Simulation summary

| crystal | symmetry | case | theory | result |
|---|---|---|---|---|
| Rb$_{2}$Zn$_{3}$S$_{4}$ | Ibam | - | r2SCAN with spin–orbit coupling | valence split off energy 0.065 eV; valence spin splitting 0.00 meV; valence spin splitting coefficient α 0.00 eV Å; conduction spin splitting 0.00 meV; conduction spin splitting coefficient α 0.00 eV Å |
| CaInBr$_{3}$ | Cmcm | - | HSE06 | calculated least direct gap 4.03 eV; calculated band gap with spin-orbit coupling 3.71 eV |
| Zn$_{2}$Al$_{3}$CrO$_{8}$ | R$\bar{3}$m | at T = 300 K | r2SCAN+U | cubic forces at classical thermal displacements percent of harmonic 13; four phonon percent of heat carrying phonons scattering 3; tunnelling percent of conductivity 2 |
| Nb5Mo4Al | P4/mmm | - | r²SCAN | nearest neighbours (Nb–Mo) 2.73 Å; nearest neighbours (Nb–Al) 2.79 Å |
| Mo$_{3}$CoP$_{4}$ | Pnnm | - | r2SCAN+rVV10 | largest atomic moment 1.52 μB; magnetisation 0.00 T; size of the spin polarisation at Fermi level 0.00 %; lead of parallel spins over the best other order -26 meV per magnetic atom |
| LiSbTe$_{3}$O$_{12}$ | P2 | - | r²SCAN | energy above hull 17 meV/atom; cohesive energy 3.84 eV/atom; density 5.57 g/cm³; formation energy with spin-orbit coupling -1.173 eV/atom |
| In8NP7 | P-4m2 | - | r²SCAN | hole mass (harmonic mean over directions) 0.110 m_e |
| CuAl$_{x}$Ga$_{1-x}$S$_{2}$ (x = 0.875) | I$\bar{4}$2d | randomly mixed alloy | HSE06 | gaps to the conduction edge at other points (zone-boundary point k = (0, 0, 1)) 3.27 eV |
| V4Mn2C5 | C2/m | double counting: fixed, bands: pbesol, kelvin: 600 | PBEsol+DMFT at 600 K with a fixed double counting, paramagnetic | paramagnet's gap by DMFT 0.0 eV; paramagnet's largest lasting local moment along one axis by DMFT 1.61 μB; largest instantaneous local moment along one axis by DMFT 2.42 μB |
| SnVF$_{4}$ | Cmmm | - | r2SCAN+U | Curie temperature 9.2 K; mean field temperature 21 K; Curie Weiss temperature 21 K; magnon bandwidth 6.9 meV; spin wave stiffness 5.7 meV Å²; exchange stiffness 0.07 pJ/m |
| TaWRe$_{2}$P$_{4}$ | Fmm2 | - | PBEsol | volume 14.2 Å³/atom |
| Zr$_{2}$NiRuSb$_{2}$ | I$\bar{4}$2d | electrons in the conduction band | HSE06 with spin–orbit coupling | highest power factor over relaxation time (300 K) 6.5 ×10¹⁰ W/(m K² s); highest power factor over relaxation time (600 K) 18 ×10¹⁰ W/(m K² s); highest power factor over relaxation time (900 K) 32 ×10¹⁰ W/(m K² s) |